Simulation summary

1. Ta2O5 (space group Pmm2): DFT-r2SCAN unit-cell volume (14 atoms) 173.6 Å³
2. zinc-blende Si₀.₅Sn₀.₅: DFT-PBEsol unit cell volume (8 atoms) 215.7 Å³, volume per atom 26.96 Å³
3. Ga₅PAs₄ (space group I4̄m2): MS1 unit cell volume 449.6 Å³, number of formula units Z 2
4. TiCo₄Au (space group F4̄3m): DFT-PBEsol (remark: doubtful) unit cell volume 292.1 Å³, number of atoms in the cell 24